r2SCAN+U run on MnHfF6 (Fm-3m) finished: EFG Vzz (Mn) = 0.00 ×10²¹ V/m², EFG Vzz (Hf) = -0.005 ×10²¹ V/m², asymmetry parameter of the electric field gradient at Hf = 0.00, absolute value of the nuclear quadrupole coupling constant of hafnium = 0.444 MHz, highest-frequency Hf NQR line = 0.095 MHz, EFG Vzz (F) = 6.67 ×10²¹ V/m²